compound & symmetry & case & method & result \\
\hline
trigonal Ti$_3$Co$_2$Cu & P$\bar{3}$m1, trigonal & (10$\bar{1}$0)-oriented surface, slab thickness = 10.9 Å & PBEsol+DMFT & Sommerfeld coefficient γ 23.730 mJ/(mol K²) \\
Y10NiZn3 & P63/mmc & - & r²SCAN & hull distance 14 meV per atom; crystal binding energy relative to isolated atoms 3.81 eV atom⁻¹; DOS at the Fermi level 0.60 per eV per atom; Sommerfeld constant without mass enhancement 19.9 mJ/(mol K²); D$_{calc}$ 5.08 g/cc \\
orthorhombic NbNiB$_2$ & Pnma, orthorhombic & - & r²SCAN & isobaric heat capacity at 300 K 74.4 J/(mol K); specific heat capacity at 300 K 0.430 J/g·K; electronic specific heat C$_{el}$ 0.8 J/(mol K) \\
orthorhombic Sc$_6$PdIn$_5$ & Cmmm, orthorhombic & - & r²SCAN & hull distance 60 meV per atom; crystal binding energy relative to isolated atoms 3.93 eV atom⁻¹; DOS at the Fermi level 0.71 per eV per atom; Sommerfeld constant without mass enhancement 19.9 mJ/(mol K²); D$_{calc}$ 6.12 g/cc \\
orthorhombic Zn$_2$O(CN$_2$) & Pmn2$_1$, orthorhombic & - & PET-MAD, harmonic, on a structure that the potential relaxed and DFT didn't & MLIP ratio of the top to the bottom of the first phonon gap (1 if gapless) 1.13; vibrational zero-point energy calculated with a machine learning force field 89.2 meV per atom; vibrational contribution to the entropy at T = 298 K (ML potential) 116.4 J/(mol K) \\
tetragonal Sc$_2$TiCu & P4/mmm, tetragonal & - & r²SCAN & hull distance 98 meV per atom; crystal binding energy relative to isolated atoms 4.21 eV atom⁻¹; DOS at the Fermi level 1.01 per eV per atom; Sommerfeld constant without mass enhancement 9.48 mJ/(mol K²); D$_{calc}$ 4.36 g/cc \\
orthorhombic MoPd & Pmma, orthorhombic & - & PET-OMAD-S (machine-learned potential) & lowest optical phonon frequency at Γ (imaginary shown as negative) 92.33 cm-1; coefficient of linear expansion at 300 K averaged over the three principal axes 7.946 10⁻⁶/K; Grüneisen parameter at 300 K 2.227; molar heat capacity at constant pressure and 300 K 47.82 J/(mol K); 298.15 K entropy 63.02 J/(mol K) \\
Ba3Fe2WO9 & P63mc & - & r2SCAN+U & constant-volume heat capacity (Cv, 50 K) 68 J/(mol K); constant-volume heat capacity (Cv, 100 K) 153 J/(mol K); constant-volume heat capacity (Cv, 200 K) 255 J/(mol K); constant-volume heat capacity (Cv, 298 K) 304 J/(mol K); constant-volume heat capacity (Cv, 600 K) 352 J/(mol K); constant-volume heat capacity (Cv, 1000 K) 366 J/(mol K) \\
cubic Y$_{12}$Ni$_6$Ag & Im$\bar{3}$, cubic & - & r²SCAN & hull distance 15 meV per atom; crystal binding energy relative to isolated atoms 4.49 eV atom⁻¹; DOS at the Fermi level 0.92 per eV per atom; Sommerfeld constant without mass enhancement 41.0 mJ/(mol K²); D$_{calc}$ 5.55 g/cc \\
orthorhombic ScMg$_2$In & Amm2, orthorhombic & - & r²SCAN & hull distance 55 meV per atom; crystal binding energy relative to isolated atoms 2.71 eV atom⁻¹; DOS at the Fermi level 0.50 per eV per atom; Sommerfeld constant without mass enhancement 4.72 mJ/(mol K²); D$_{calc}$ 3.91 g/cc \\
Rb2AgBr3 & Pnma & - & r2SCAN+rVV10 & vibrational contribution to the entropy at 50 K 73.2 J/(mol K); vibrational contribution to the entropy at 100 K 154.2 J/(mol K); vibrational contribution to the entropy at 200 K 251.4 J/(mol K); vibrational contribution to the entropy at 298 K 309.6 J/(mol K); vibrational contribution to the entropy at 600 K 413.4 J/(mol K); vibrational contribution to the entropy at 1000 K 489.6 J/(mol K) \\
orthorhombic Ba$_2$AuBi$_3$ & Pmm2, orthorhombic & - & r2SCAN+rVV10 & hull distance 98 meV per atom; crystal binding energy relative to isolated atoms 3.42 eV atom⁻¹; DOS at the Fermi level 0.38 per eV per atom; Sommerfeld constant without mass enhancement 5.40 mJ/(mol K²); D$_{calc}$ 8.40 g/cc; E$_{form}$ (SOC) -0.766 eV atom⁻¹ \\